First-principles data

With r2SCAN+rVV10, we obtain for KAgCu2Cl4 (space group I222) a per-atom electron population of the occupied K(3p) states of 6.0, an occupied K 3p band center relative to the valence band maximum of -13.55 eV, a per-atom electron population of the occupied Ag(4d) states of 9.9, an occupied Ag 4d band center relative to the valence band maximum of -3.01 eV, a per-atom electron population of the occupied Cu(3d) states of 9.8 and an occupied Cu 3d band center relative to the valence band maximum of -1.43 eV.

With r2SCAN, we obtain for Ta4RuC2 (space group Cmcm) a per-atom electron population of the occupied Ta(5d) states of 3.8, a Ta 5d-band center vs. EF (occupied states) of -3.51 eV, a per-atom electron population of the occupied Ru(4d) states of 7.3, a Ru 4d-band center vs. EF (occupied states) of -3.14 eV, a per-atom electron population of the occupied C(2p) states of 3.3 and a C 2p-band center vs. EF (occupied states) of -4.85 eV.

Calculations on BaHfZn4 (space group P6/mmm) with r2SCAN yield a per-atom electron population of the occupied Ba(5p) states of 6.0, a Ba 5p-band center vs. EF (occupied states) of -14.07 eV, a per-atom electron population of the occupied Hf(5d) states of 4.0, a Hf 5d-band center vs. EF (occupied states) of -2.02 eV, a per-atom electron population of the occupied Zn(3d) states of 9.9 and a Zn 3d-band center vs. EF (occupied states) of -7.33 eV.

With r2SCAN, we obtain for Sc3Zr4Ti (space group Pmm2) a per-atom electron population of the occupied Sc(3d) states of 1.9, a Sc 3d-band center vs. EF (occupied states) of -1.03 eV, a per-atom electron population of the occupied Zr(4d) states of 3.1, a Zr 4d-band center vs. EF (occupied states) of -1.22 eV, a per-atom electron population of the occupied Ti(3d) states of 2.9 and a Ti 3d-band center vs. EF (occupied states) of -1.03 eV.

With r2SCAN, we obtain for Sc2Ru3Ga (space group R-3m) a per-atom electron population of the occupied Sc(3d) states of 1.7, a Sc 3d-band center vs. EF (occupied states) of -2.03 eV, a per-atom electron population of the occupied Ru(4d) states of 7.3, a Ru 4d-band center vs. EF (occupied states) of -2.61 eV, a per-atom electron population of the occupied Ga(4s) states of 1.1 and a Ga 4s-band center vs. EF (occupied states) of -7.51 eV.

With r2SCAN, we obtain for Y3RhPt2InGe2 (space group Amm2) a per-atom electron population of the occupied Ge(4p) states of 2.9 and a Ge 4p-band center vs. EF (occupied states) of -3.03 eV.

Calculations on Mg3Sn2 (space group R-3c) with r2SCAN yield a per-atom electron population of the occupied Sn(5s) states of 1.7, a Sn 5s-band center vs. EF (occupied states) of -7.56 eV, a per-atom electron population of the occupied Sn(5p) states of 4.0 and a Sn 5p-band center vs. EF (occupied states) of -2.40 eV.

With r2SCAN, we obtain for Ca6MgIn5 (space group Cmmm) a per-atom electron population of the occupied In(5s) states of 1.6, an In 5s-band center vs. EF (occupied states) of -5.24 eV, a per-atom electron population of the occupied In(5p) states of 2.9 and an In 5p-band center vs. EF (occupied states) of -1.45 eV.

With r2SCAN, we obtain for Zr4FeCoP2 (space group Pm) a per-atom electron population of the occupied Zr(4d) states of 3.1, a Zr 4d-band center vs. EF (occupied states) of -2.08 eV, a per-atom electron population of the occupied Fe(3d) states of 6.8, a Fe 3d-band center vs. EF (occupied states) of -2.31 eV, a per-atom electron population of the occupied Co(3d) states of 7.9 and a Co 3d-band center vs. EF (occupied states) of -1.77 eV.

With r2SCAN+U+rVV10, we obtain for CrO(AsO4) (space group P21/c) a per-atom electron population of the occupied O(2p) states of 4.8 and an occupied O 2p band center relative to the valence band maximum of -3.08 eV.

Calculations on Mg4Pd3Ag (space group R-3m) with r2SCAN yield a per-atom electron population of the occupied Pd(4d) states of 9.7, a Pd 4d-band center vs. EF (occupied states) of -3.12 eV, a per-atom electron population of the occupied Ag(4d) states of 9.9 and an Ag 4d-band center vs. EF (occupied states) of -5.56 eV.

Calculations on La3CoSi3 (space group P-1) with r2SCAN yield a per-atom electron population of the occupied La(5d) states of 2.3, a La 5d-band center vs. EF (occupied states) of -2.08 eV, a per-atom electron population of the occupied La(4f) states of 0.2, a La 4f-band center vs. EF (occupied states) of -1.59 eV, a per-atom electron population of the occupied Co(3d) states of 7.9 and a Co 3d-band center vs. EF (occupied states) of -1.94 eV.

With r2SCAN, we obtain for La3Ni8Ag (space group R3m) a per-atom electron population of the occupied La(5d) states of 2.7, a La 5d-band center vs. EF (occupied states) of -2.76 eV, a per-atom electron population of the occupied La(4f) states of 0.3, a La 4f-band center vs. EF (occupied states) of -1.82 eV, a per-atom electron population of the occupied Ni(3d) states of 8.9 and a Ni 3d-band center vs. EF (occupied states) of -1.71 eV.

Calculations on Sr2In5Sn (space group I4mm) with r2SCAN yield a per-atom electron population of the occupied Sn(5p) states of 3.0 and a Sn 5p-band center vs. EF (occupied states) of -2.18 eV.

With r2SCAN+rVV10, we obtain for Bi2SnSe4 (space group Cmcm) a per-atom electron population of the occupied Se(4p) states of 4.6 and an occupied Se 4p band center relative to the valence band maximum of -2.32 eV.

Calculations on RuIrCuSi (space group F-43m) with r2SCAN yield a per-atom electron population of the occupied Ru(4d) states of 7.6, a Ru 4d-band center vs. EF (occupied states) of -2.62 eV, a per-atom electron population of the occupied Ir(5d) states of 8.2, an Ir 5d-band center vs. EF (occupied states) of -3.40 eV, a per-atom electron population of the occupied Cu(3d) states of 9.6 and a Cu 3d-band center vs. EF (occupied states) of -3.06 eV.